{"formula": "SrTiO₃ glass", "case": "S replacing O, averaged over sites", "xc": "HSE06", "remark": "this method missed its lab check; a learned potential made the glass; only 1 of 6 sites gave a value", "vertical (Franck–Condon) 0 → -1 transition level above the VBM [eV]": 5.18, "energy separation from the vertical 0 → -1 level up to the conduction band edge [eV]": -0.21}
{"formula": "amorphous HfO2", "case": "Cr on Hf's site, mean over sites", "xc": "HSE06", "remark": "this method missed its lab check; a learned potential made the glass", "vertical (Franck–Condon) +2 → +1 transition level above the VBM [eV]": 2.86, "energy separation from the vertical +2 → +1 level up to the conduction band edge [eV]": 2.76, "vertical (Franck–Condon) +1 → 0 transition level above the VBM [eV]": 2.79, "energy separation from the vertical +1 → 0 level up to the conduction band edge [eV]": 2.82, "vertical (Franck–Condon) 0 → -1 transition level above the VBM [eV]": 3.88, "energy separation from the vertical 0 → -1 level up to the conduction band edge [eV]": 1.74}
{"formula": "ZnSnO₃ glass", "case": "O self-interstitial, averaged over sites", "xc": "HSE06", "remark": "this method missed its lab check; a learned potential made the glass; only 3 of 6 sites gave a value; often inside a band", "vertical (Franck–Condon) 0 → +1 transition level above the VBM [eV]": -0.25, "energy separation from the vertical 0 → +1 level up to the conduction band edge [eV]": 2.69}
{"formula": "Si₄N₂O₅ glass", "case": "Ti replacing Si, averaged over sites", "xc": "HSE06", "remark": "this method missed its lab check in oxides; a learned potential made the glass; HSE06 spreads holes too much in silica; only 3 of 6 sites gave a value; often inside a band", "vertical (Franck–Condon) -1 → -2 transition level above the VBM [eV]": 6.45, "energy separation from the vertical -1 → -2 level up to the conduction band edge [eV]": -1.17}
{"formula": "Al₂O₃ glass", "case": "Al self-interstitial, averaged over sites", "xc": "HSE06", "remark": "this method missed its lab check; a learned potential made the glass", "vertical (Franck–Condon) +2 → +3 transition level above the VBM [eV]": 1.35, "energy separation from the vertical +2 → +3 level up to the conduction band edge [eV]": 4.11, "vertical (Franck–Condon) +1 → +2 transition level above the VBM [eV]": 1.32, "energy separation from the vertical +1 → +2 level up to the conduction band edge [eV]": 4.15}
{"formula": "InGaZnO₄ glass", "case": "Tl replacing Ga, averaged over sites", "xc": "HSE06", "remark": "this method missed its lab check; a learned potential made the glass; often inside a band", "vertical (Franck–Condon) -1 → -2 transition level above the VBM [eV]": 3.39, "energy separation from the vertical -1 → -2 level up to the conduction band edge [eV]": -0.66}
{"formula": "Ta₂O₅ glass", "case": "As replacing Ta, averaged over sites", "xc": "HSE06", "remark": "this method missed its lab check; a learned potential made the glass", "vertical (Franck–Condon) +1 → 0 transition level above the VBM [eV]": 2.95, "energy separation from the vertical +1 → 0 level up to the conduction band edge [eV]": 1.94, "vertical (Franck–Condon) -1 → 0 transition level above the VBM [eV]": 1.26, "energy separation from the vertical -1 → 0 level up to the conduction band edge [eV]": 3.63, "vertical (Franck–Condon) -1 → -2 transition level above the VBM [eV]": 3.89, "energy separation from the vertical -1 → -2 level up to the conduction band edge [eV]": 1.00}
{"formula": "Zr₂Al₂O₇ glass", "case": "W replacing Zr, averaged over sites", "xc": "HSE06", "remark": "this method missed its lab check; a learned potential made the glass", "vertical (Franck–Condon) 0 → +1 transition level above the VBM [eV]": 2.48, "energy separation from the vertical 0 → +1 level up to the conduction band edge [eV]": 2.79, "vertical (Franck–Condon) -1 → 0 transition level above the VBM [eV]": 3.15, "energy separation from the vertical -1 → 0 level up to the conduction band edge [eV]": 2.12}